First-principles data

crystal & symmetry & method & volume of the unit cell [Å³] & number of formula units Z \\
\hline
ZrGeTe & P4/nmm & r2SCAN+D4 & 138.8 & 2 \\